tetragonal TiNbGa6 (space group P4/mmm) / PBEsol / atomic volume: 15.3 Å³ per atom
tetragonal Sc2HfPt2 (space group P4/mbm) / r2SCAN / zz component of the Sc electric-field-gradient tensor in its principal axis system: -2.99 ×10²¹ V/m² / Sc quadrupolar asymmetry parameter ηQ: 0.90 / absolute value of eQV_zz/h at the scandium nucleus: 15.9 MHz / maximum scandium nuclear quadrupole resonance (NQR) frequency: 3.12 MHz / Hf quadrupolar asymmetry parameter ηQ: 0.00
HfSnS2Te2 (space group P3m1), As substituting for Te (site 4 of 4), 1 in 12 / r2SCAN+D3(BJ) / cell parameter a: 3.805 Å / lattice parameter c: 25.48 Å / doped-site bond distance d_avg, averaged over the 3 nearest neighbours: 2.613 Å / change in cell volume per atom: -1.144 %
tetragonal Zn4Al5 (space group I4/mmm) / r2SCAN / ΔEf: 0.04 eV/atom
triclinic ordered Cd0.5Zn0.5SiSb0.5P1.5 (space group P1), at 8 GPa / LDA / lowest optical-branch frequency at the BZ center (negative for an imaginary mode): 51.61 cm^-1
cubic ThCu4Au (space group F-43m) / r2SCAN / 6d orbital population per Th atom (occupied states): 3.4 / centre of gravity of the occupied Th 6d states with respect to the Fermi energy: -3.24 eV / 5f orbital population per Th atom (occupied states): 0.6 / centre of gravity of the occupied Th 5f states with respect to the Fermi energy: -2.41 eV / 3d orbital population per Cu atom (occupied states): 9.7 / centre of gravity of the occupied Cu 3d states with respect to the Fermi energy: -3.22 eV
monoclinic Cu2ZnSnSeTe3 (space group Cm) / PBEsol / Debye temperature from elastic constants: 216.5 K
P63/mmc WS2(0001) on Fm-3m NaBr(110), fit 2 / r2SCAN+rVV10 / work of interfacial separation: 0.214 J m⁻² / closest atomic contact across the interface: 3.29 Å / interface dipole barrier: -0.116 eV